Calculated properties

DFT (r2SCAN) run on GeTa2SbS4 (P-3m1) finished: spectral bandwidth of optical hyperbolicity = 0.59 eV, CIELAB chroma = 10, CIELAB L* = 72, red–green coordinate a* = 8, b* = 5, smallest principal plasma frequency ħω_p = 1.99 eV